Calculated properties

crystal  space group  theory  result
MgGa7  Fm-3m  r2SCAN  imaginary part of the interband dielectric function at 0.5 eV 242; imaginary part of the interband dielectric function at 0.75 eV 149; imaginary part of the interband dielectric function at 1 eV 130; imaginary part of the interband dielectric function at 1.25 eV 65; imaginary part of the interband dielectric function at 1.5 eV 34; imaginary part of the interband dielectric function at 2 eV 15
Au₈Ga₂Sn  C2/m, monoclinic  r2SCAN  imaginary part of the interband dielectric function at 3 eV 8.3; imaginary part of the interband dielectric function at 5 eV 5.1
LaYAs2  P4/mmm  r2SCAN+rVV10  imaginary part of the interband dielectric function at 0.5 eV 5.6; imaginary part of the interband dielectric function at 0.75 eV 8.7; imaginary part of the interband dielectric function at 1 eV 9.3; imaginary part of the interband dielectric function at 1.25 eV 8.9; imaginary part of the interband dielectric function at 1.5 eV 9.3; imaginary part of the interband dielectric function at 2 eV 8.8
GaHf₂Zn₃  Fmmm, orthorhombic  r2SCAN  imaginary part of the interband dielectric function at 3 eV 12; imaginary part of the interband dielectric function at 5 eV 13
BiIn₄Te₃  I4/mmm, tetragonal  r2SCAN+rVV10  imaginary part of the interband dielectric function at 3 eV 14; imaginary part of the interband dielectric function at 5 eV 5.8
Nb₂Pd₈Ti  C2/m, monoclinic  r2SCAN  imaginary part of the interband dielectric function at 3 eV 25; imaginary part of the interband dielectric function at 5 eV 8.0
Al₄BPt  I4₁/amd, tetragonal  r2SCAN  imaginary part of the interband dielectric function at 0.5 eV 40; imaginary part of the interband dielectric function at 0.75 eV 12; imaginary part of the interband dielectric function at 1 eV 7.5; imaginary part of the interband dielectric function at 1.25 eV 7.3; imaginary part of the interband dielectric function at 1.5 eV 11; imaginary part of the interband dielectric function at 2 eV 10
Au₃InY  Pmmn, orthorhombic  r2SCAN  imaginary part of the interband dielectric function at 0.5 eV 92; imaginary part of the interband dielectric function at 0.75 eV 85; imaginary part of the interband dielectric function at 1 eV 55; imaginary part of the interband dielectric function at 1.25 eV 32; imaginary part of the interband dielectric function at 1.5 eV 21; imaginary part of the interband dielectric function at 2 eV 13
Ag₅Y  F4̄3m, cubic  r2SCAN  imaginary part of the interband dielectric function at 0.5 eV 139; imaginary part of the interband dielectric function at 0.75 eV 70; imaginary part of the interband dielectric function at 1 eV 22; imaginary part of the interband dielectric function at 1.25 eV 15; imaginary part of the interband dielectric function at 1.5 eV 18; imaginary part of the interband dielectric function at 2 eV 14
Y5RuRh4  P4/mmm  r2SCAN  imaginary part of the interband dielectric function at 0.5 eV 85; imaginary part of the interband dielectric function at 0.75 eV 45; imaginary part of the interband dielectric function at 1 eV 28; imaginary part of the interband dielectric function at 1.25 eV 19; imaginary part of the interband dielectric function at 1.5 eV 14; imaginary part of the interband dielectric function at 2 eV 9.3
Al₄Ca₂NiSi₂  I4/mmm, tetragonal  r2SCAN  imaginary part of the interband dielectric function at 3 eV 21; imaginary part of the interband dielectric function at 5 eV 8.1
AgCu₃La₂Sn₄  P4̄m2, tetragonal  r2SCAN  imaginary part of the interband dielectric function at 3 eV 14; imaginary part of the interband dielectric function at 5 eV 7.6
PtRh₃  Pm3̄m, cubic  r2SCAN  imaginary part of the interband dielectric function at 0.5 eV 88; imaginary part of the interband dielectric function at 0.75 eV 64; imaginary part of the interband dielectric function at 1 eV 56; imaginary part of the interband dielectric function at 1.25 eV 48; imaginary part of the interband dielectric function at 1.5 eV 43; imaginary part of the interband dielectric function at 2 eV 28
Cu₂MgSr₂Zn  Ibam, orthorhombic  r2SCAN  imaginary part of the interband dielectric function at 3 eV 5.5; imaginary part of the interband dielectric function at 5 eV 2.4
AuBa₂Sn  P2₁/m, monoclinic  r2SCAN  imaginary part of the interband dielectric function at 0.5 eV 7.7; imaginary part of the interband dielectric function at 0.75 eV 13; imaginary part of the interband dielectric function at 1 eV 17; imaginary part of the interband dielectric function at 1.25 eV 20; imaginary part of the interband dielectric function at 1.5 eV 17; imaginary part of the interband dielectric function at 2 eV 10
MoMn4Zn  F-43m  r2SCAN  imaginary part of the interband dielectric function at 0.5 eV 83; imaginary part of the interband dielectric function at 0.75 eV 46; imaginary part of the interband dielectric function at 1 eV 45; imaginary part of the interband dielectric function at 1.25 eV 58; imaginary part of the interband dielectric function at 1.5 eV 46; imaginary part of the interband dielectric function at 2 eV 37
OTi₂Zr  Cmmm, orthorhombic  r2SCAN  imaginary part of the interband dielectric function at 0.5 eV 35; imaginary part of the interband dielectric function at 0.75 eV 29; imaginary part of the interband dielectric function at 1 eV 27; imaginary part of the interband dielectric function at 1.25 eV 29; imaginary part of the interband dielectric function at 1.5 eV 29; imaginary part of the interband dielectric function at 2 eV 25
Ga₁₀La₂Pt  I4/mmm, tetragonal  r2SCAN  imaginary part of the interband dielectric function at 3 eV 19; imaginary part of the interband dielectric function at 5 eV 7.7
GePt₃Sr₂  R3̄m, rhombohedral  r2SCAN  imaginary part of the interband dielectric function at 3 eV 8.5; imaginary part of the interband dielectric function at 5 eV 5.4
Cu₂YZn₁₀  Fmmm, orthorhombic  r2SCAN  imaginary part of the interband dielectric function at 3 eV 18; imaginary part of the interband dielectric function at 5 eV 5.7
Ga₂HfPd  Pnma, orthorhombic  r2SCAN  imaginary part of the interband dielectric function at 3 eV 17; imaginary part of the interband dielectric function at 5 eV 11
Zr6AgAs2  P-62m  r2SCAN  imaginary part of the interband dielectric function at 0.5 eV 46; imaginary part of the interband dielectric function at 0.75 eV 26; imaginary part of the interband dielectric function at 1 eV 30; imaginary part of the interband dielectric function at 1.25 eV 35; imaginary part of the interband dielectric function at 1.5 eV 27; imaginary part of the interband dielectric function at 2 eV 23
Ni₆RhZn  P4/mmm, tetragonal  r2SCAN  imaginary part of the interband dielectric function at 3 eV 12; imaginary part of the interband dielectric function at 5 eV 5.1
Al₄Hf₂Mo₃  Fmmm, orthorhombic  r2SCAN  imaginary part of the interband dielectric function at 3 eV 20; imaginary part of the interband dielectric function at 5 eV 11
Zr4AuInN2  P-6m2  r2SCAN  imaginary part of the interband dielectric function at 3 eV 13; imaginary part of the interband dielectric function at 5 eV 7.2
AuBa₂CuN  P4/mmm, tetragonal  r2SCAN+rVV10  imaginary part of the interband dielectric function at 0.5 eV 16; imaginary part of the interband dielectric function at 0.75 eV 9.6; imaginary part of the interband dielectric function at 1 eV 13; imaginary part of the interband dielectric function at 1.25 eV 11; imaginary part of the interband dielectric function at 1.5 eV 8.1; imaginary part of the interband dielectric function at 2 eV 4.7
Ni12Sn3Sb  P4/mmm  r2SCAN  imaginary part of the interband dielectric function at 0.5 eV 29; imaginary part of the interband dielectric function at 0.75 eV 59; imaginary part of the interband dielectric function at 1 eV 86; imaginary part of the interband dielectric function at 1.25 eV 60; imaginary part of the interband dielectric function at 1.5 eV 44; imaginary part of the interband dielectric function at 2 eV 18
Ag₂AlCaGa  Imm2, orthorhombic  r2SCAN  imaginary part of the interband dielectric function at 3 eV 6.8; imaginary part of the interband dielectric function at 5 eV 5.2
Ba₂GaPd₂  Immm, orthorhombic  r2SCAN  imaginary part of the interband dielectric function at 0.5 eV 59; imaginary part of the interband dielectric function at 0.75 eV 43; imaginary part of the interband dielectric function at 1 eV 30; imaginary part of the interband dielectric function at 1.25 eV 21; imaginary part of the interband dielectric function at 1.5 eV 16; imaginary part of the interband dielectric function at 2 eV 13
BaCu₂Mg  P6₃/mmc, hexagonal  r2SCAN  imaginary part of the interband dielectric function at 0.5 eV 64; imaginary part of the interband dielectric function at 0.75 eV 36; imaginary part of the interband dielectric function at 1 eV 22; imaginary part of the interband dielectric function at 1.25 eV 16; imaginary part of the interband dielectric function at 1.5 eV 16; imaginary part of the interband dielectric function at 2 eV 8.0
CGaSc₂  P6₃/mmc, hexagonal  r2SCAN  imaginary part of the interband dielectric function at 0.5 eV 15; imaginary part of the interband dielectric function at 0.75 eV 18; imaginary part of the interband dielectric function at 1 eV 26; imaginary part of the interband dielectric function at 1.25 eV 18; imaginary part of the interband dielectric function at 1.5 eV 19; imaginary part of the interband dielectric function at 2 eV 13
LaO₈Rh₄  R3̄m, rhombohedral  r2SCAN  imaginary part of the interband dielectric function at 0.5 eV 4.1; imaginary part of the interband dielectric function at 0.75 eV 2.1; imaginary part of the interband dielectric function at 1 eV 1.3; imaginary part of the interband dielectric function at 1.25 eV 1.2; imaginary part of the interband dielectric function at 1.5 eV 0.65; imaginary part of the interband dielectric function at 2 eV 0.35